Simulation summary

trigonal In6P3NSb2 [P3m1, #156]
functional: r2SCAN
unit-cell volume (12 atoms): 322.1 Å³
volume per atom: 26.84 Å³